Computed values

r²SCAN predicts that tetragonal MgPd5S (P4/mmm) has a single-crystal elastic constant C11 of 208 GPa, a single-crystal elastic constant C12 of 136 GPa, a single-crystal elastic constant C13 of 108 GPa, a single-crystal elastic constant C33 of 223 GPa, a single-crystal elastic constant C44 of 41.3 GPa and a single-crystal elastic constant C66 of 80.2 GPa. r2SCAN+U predicts that triclinic ordered Ba0.5Ca0.5CoF4 (P-1) has a single-crystal elastic constant C44 of 32.6 GPa, a single-crystal elastic constant C55 of 35.2 GPa, a single-crystal elastic constant C66 of 21.8 GPa, a single-crystal elastic constant C14 of -3.0 GPa, a single-crystal elastic constant C15 of 1.9 GPa and a single-crystal elastic constant C16 of -5.2 GPa. r2SCAN+U predicts that monoclinic MnSn2F6 (C2/c) has a single-crystal elastic constant C44 of 13.4 GPa, a single-crystal elastic constant C55 of 9.7 GPa, a single-crystal elastic constant C66 of 12.3 GPa, a single-crystal elastic constant C15 of -0.9 GPa, a single-crystal elastic constant C25 of -3.3 GPa and a single-crystal elastic constant C35 of 3.3 GPa. r²SCAN gives orthorhombic Y2NiIr2 (Immm) a single-crystal elastic constant C44 of 25.8 GPa, a single-crystal elastic constant C55 of 26.8 GPa and a single-crystal elastic constant C66 of 52.5 GPa. r²SCAN predicts that monoclinic LaAg2O4 (C2/c) has a single-crystal elastic constant C46 of -5.2 GPa. r2SCAN+rVV10 predicts that monoclinic Sr3ZnBi (C2/m) has a single-crystal elastic constant C11 of 37.7 GPa, a single-crystal elastic constant C12 of 13.6 GPa, a single-crystal elastic constant C13 of 15.0 GPa, a single-crystal elastic constant C22 of 47.1 GPa, a single-crystal elastic constant C23 of 15.2 GPa and a single-crystal elastic constant C33 of 49.3 GPa. r²SCAN gives tetragonal Ti2Ag3 (P4/nmm) a single-crystal elastic constant C11 of 147 GPa, a single-crystal elastic constant C12 of 126 GPa, a single-crystal elastic constant C13 of 101 GPa, a single-crystal elastic constant C33 of 165 GPa, a single-crystal elastic constant C44 of 74.3 GPa and a single-crystal elastic constant C66 of 104 GPa. r²SCAN predicts that rhombohedral LaMg2Ag2Sn2 (R-3m) has a single-crystal elastic constant C11 of 137 GPa, a single-crystal elastic constant C12 of 40.0 GPa, a single-crystal elastic constant C13 of 33.6 GPa, a single-crystal elastic constant C33 of 103 GPa, a single-crystal elastic constant C44 of 32.1 GPa and a single-crystal elastic constant C14 of 24.2 GPa. r²SCAN predicts that HfZrMnSi2 (C2/m) has a single-crystal elastic constant C44 of 120 GPa, a single-crystal elastic constant C55 of 96.3 GPa, a single-crystal elastic constant C66 of 117 GPa, a single-crystal elastic constant C15 of 0.2 GPa, a single-crystal elastic constant C25 of -0.8 GPa and a single-crystal elastic constant C35 of 6.4 GPa. r²SCAN gives monoclinic AgMoO2(PO4) (P2_1/c) a single-crystal elastic constant C11 of 231 GPa, a single-crystal elastic constant C12 of 27.4 GPa, a single-crystal elastic constant C13 of 50.2 GPa, a single-crystal elastic constant C22 of 99.6 GPa, a single-crystal elastic constant C23 of 39.0 GPa and a single-crystal elastic constant C33 of 126 GPa. r²SCAN predicts that NaGaO2 (Pna21) has a single-crystal elastic constant C11 of 119 GPa, a single-crystal elastic constant C12 of 86.8 GPa, a single-crystal elastic constant C13 of 38.9 GPa, a single-crystal elastic constant C22 of 140 GPa, a single-crystal elastic constant C23 of 71.9 GPa and a single-crystal elastic constant C33 of 119 GPa. r2SCAN+rVV10 predicts that trigonal BaTaNbS6 (P3) has a single-crystal elastic constant C15 of -5.8 GPa. r²SCAN predicts that hexagonal La3MnFeS7 (P6_3) has a single-crystal elastic constant C11 of 109 GPa, a single-crystal elastic constant C12 of 38.4 GPa, a single-crystal elastic constant C13 of 46.9 GPa, a single-crystal elastic constant C33 of 70.0 GPa and a single-crystal elastic constant C44 of 32.8 GPa. r²SCAN predicts that orthorhombic Mg5Ga (Amm2) has a single-crystal elastic constant C11 of 73.8 GPa, a single-crystal elastic constant C12 of 28.4 GPa, a single-crystal elastic constant C13 of 25.9 GPa, a single-crystal elastic constant C22 of 68.7 GPa, a single-crystal elastic constant C23 of 32.4 GPa and a single-crystal elastic constant C33 of 73.8 GPa. r2SCAN+rVV10 predicts that monoclinic C9H15GdO12 (Cc) has a single-crystal elastic constant C44 of 23.2 GPa, a single-crystal elastic constant C55 of 24.6 GPa, a single-crystal elastic constant C66 of 22.2 GPa, a single-crystal elastic constant C15 of 17.8 GPa, a single-crystal elastic constant C25 of 3.9 GPa and a single-crystal elastic constant C35 of 24.0 GPa. r²SCAN predicts that Ga8O5(BO4)(BO3)3 (Cm) has a single-crystal elastic constant C46 of 4.7 GPa.